Calculated properties

r2SCAN+rVV10 with HSE06 band edges predicts that Pnnm PtO2(110) on Pbam Ca2SnO4(101) has a ΔE_v (PtO2 relative to Ca2SnO4) of -0.09 eV and a ΔE_c (PtO2 relative to Ca2SnO4) of -2.45 eV. r2SCAN+rVV10 predicts that the Hf3Na2Te6(10-1) surface in #12 has an E_surf of 0.4 J/m^2. SevenNet-0+D3(BJ) (machine-learned potential) predicts that GaBrI2 in #2 has a wavenumber of the lowest-lying optical phonon at the Brillouin zone centre (negative if imaginary) of 28.77 cm-1. r2SCAN+D3(BJ)-ATM gives tetradymite-type Hf2PTe2 a V/N of 25 Å^3/atom. the study of adsorption in HSE06 (starting from r2SCAN's structures) gives the AgNa3O2(121) surface in #72 a HSE06 adsorption energy of OH of 0.35 eV. SevenNet-l3i5 (machine-learned potential) predicts that AlGa2PAs2 in #156 has a wavenumber of the lowest-lying optical phonon at the Brillouin zone centre (negative if imaginary) of 58.89 cm-1. r2SCAN predicts that Pa2MnMgO8 in #5 has an electron density-of-states effective mass of 4.5 m_e, a conduction-band effective DOS at 300 K of 2.4e+20 cm⁻³, an energy separation to the next conduction band of the same spin of 0.10 eV, a hole effective mass of 4.6 m_e, a m_h* (DOS) of 5.6 m_e and a hole effective density of states (Nv) at 300 K of 3.4e+20 cm⁻³. r2SCAN+rVV10 gives Ba6Sn2NS in Fm-3m an unscreened Drude ħω_p of 1.86 eV, a lowest plasmon energy ħω_pl of 4.15 eV, a width of the transparent region above the plasmon frequency of 0.00 eV, a percentage of solar radiation absorbed by an opaque slab of 66 %, a T_lum (film thickness 10 nm) of 39 % and an interband ε_2 averaged over 800–2500 nm of 3.5. r2SCAN+rVV10 predicts that rhombohedral alumina(01-12)/orthorhombic SrCaGe(100), lattice match 2 has an interface separation energy of 1.02 J/m^2, a smallest cross-interface atomic separation of 2.41 Å and an interface dipole Δ of 0.996 eV. r2SCAN predicts that ScTi2S4 in C2/m has a maximum integrated spin magnetization within an atomic sphere of 0.48 μB. r2SCAN+rVV10 shifted to the HSE06 gap gives C2H14Cl2CuN10O14 in #2 a refractive index n (λ → ∞) of 1.63, an electronic part of the relative permittivity (ε_el) of 2.66, a n at 589 nm of 1.65, a long-wavelength birefringence of 0.226, a birefringence at 589 nm of 0.241 and an Abbe number (ν_d) of 48. PBEsol gives GaNi9Ge2 in #139 (I4/mmm atomic arrangement with 56% mixed pairs) a density of electronic states g(E) within roughly 0.4 eV on either side of the Fermi level of 0.907 states/eV per atom, an electron spin polarization in an energy window around E_F of -5.06 %, a max. atomic spin moment m_s of 0.053 μB and an E − E(P4/mmm ordering) of -0.543 meV/atom. r2SCAN predicts that RuSc2 in #139 has a Sc 3d contribution to N(E_F) in states per eV per Sc atom of 0.11 and a Ru 4d contribution to N(E_F) in states per eV per Ru atom of 0.040. r2SCAN+rVV10 gives 75.8TiO2–24.2Bi2O3 glass (mol%) (remark: a learned potential made the glass; this method failed its lab check; its conductivities tend to be low) an AF thermal conductivity at 600 K of 0.963 W/mK. PBEsol gives Pb2PdO3 in Immm a Debye temperature from elastic constants of 238.9 K. r2SCAN gives BiY6S4 in #63 a principal component of the electric field gradient at the bismuth site of -34.5 ×10²¹ V/m², a (V_xx − V_yy)/V_zz at the Bi site of 0.58, a magnitude of C_Q(Bi) of 352 MHz and a highest nuclear quadrupole resonance frequency of bismuth of 57.0 MHz.